[PET-OMat-S (machine-learned potential)] RhAl (R-3m, rhombohedral): unit cell volume (hexagonal axes, Z = 3) = 85.42 Å³, volume per atom = 14.24 Å³
[PET-OMat-S (machine-learned potential)] MnVAs2 (P-3m1): volume of the conventional unit cell = 63.41 Å³, number of formula units Z = 1
[DFT-r2SCAN] FeCoNi4 (P21/m, monoclinic): volume of the conventional unit cell = 129.1 Å³, number of formula units Z = 2
[DFT-HSE06] Hg6S2Te3Se (Cm): cell volume V (Z = 2) = 747.5 Å³
[r²SCAN+D4] RaZnAlSbTe2 (P2221, orthorhombic): unit-cell volume = 390.0 Å³, number of formula units Z = 2
[DFT-r2SCAN] Be3HgS4 (P-43m, cubic): unit cell volume (8 atoms) = 136.2 Å³
[DFT-PBEsol] Sr2Cu2HfSe5 (C2/m): unit cell volume (Z = 2) = 447.9 Å³
[DFT-r2SCAN] NiGa4 (I4/mmm, tetragonal): conventional cell volume = 167.0 Å³, number of formula units Z = 2, volume per atom = 16.70 Å³
[DFT-r2SCAN] GeSi3O8 (P312, trigonal): unit-cell volume = 387.7 Å³, number of formula units Z = 2, volume per atom = 16.15 Å³
[DFT (LDA)] InAgTe2 (P-421m, tetragonal): conventional cell volume (8 atoms) = 220.8 Å³
[DFT-PBEsol] Sc2O2Se (P-3m1, trigonal): cell volume (5 atoms) = 70.01 Å³
[WC] Ga4PAsSb2 (P-4m2, tetragonal): unit-cell volume = 200.5 Å³, number of formula units Z = 1
[r²SCAN+rVV10] rock-salt YSb (Fm-3m, cubic): cell volume (8 atoms) = 236.4 Å³
[SCAN+rVV10] Mg2CdTi3Ru3Ir3 (Imm2, orthorhombic): conventional cell volume = 348.0 Å³, number of formula units Z = 2
[DFT-PBEsol] Mn2Co (Fmmm, orthorhombic): cell volume V = 127.3 Å³, number of formula units Z = 4, volume per atom = 10.61 Å³
[DFT-r2SCAN] LiCu3Te2 (R-3m, rhombohedral): cell volume V (hexagonal axes, Z = 3) = 335.2 Å³, volume per atom = 18.62 Å³